{"formula": "Ba2PuHfN4", "sg": "P4mm", "xc": "r2SCAN", "total spin moment [μB/formula unit]": 4.0}
{"formula": "K2Ag2F9", "sg": "C2/m", "xc": "r2SCAN", "remark": "the magnetic order is undecided", "total spin moment [μB/formula unit]": 0.00}
{"formula": "CsBiSiS4", "sg": "P21/c", "xc": "r2SCAN+rVV10", "total magnetic moment [μB per formula unit]": 0.00}
{"formula": "Rh2CoAl3", "sg": "P4/mmm", "xc": "HSE06", "net magnetic moment [μB/formula unit]": 0.90}
{"formula": "Heusler Pd2HfSn", "sg": "Fm-3m", "xc": "r2SCAN", "net moment [μB/formula unit]": 0.00}
{"formula": "LuTe4", "sg": "P4/nmm", "xc": "r2SCAN+rVV10", "total magnetic moment [μB per formula unit]": 0.00}
{"formula": "NbFeB", "sg": "P-62m", "xc": "r2SCAN", "total spin moment [μB/formula unit]": 0.4}
{"formula": "perovskite-type GdRh3B", "xc": "PBE", "net moment per formula unit [μB]": 6.86}
{"formula": "Zr2CuGe4", "sg": "Amm2", "xc": "r2SCAN", "total magnetic moment per formula unit [Bohr magnetons]": 0.00}
{"formula": "Al7Ti8NbN16", "sg": "P-1", "xc": "r2SCAN", "magnetic moment per formula unit [μB]": 0.00}
{"formula": "Y3CuSiSe7", "sg": "P6_3", "xc": "r2SCAN", "net moment [μB/formula unit]": 0.00}
{"formula": "MnRuAs", "sg": "Ima2", "xc": "r2SCAN", "magnetic moment per formula unit [μB]": 4.09}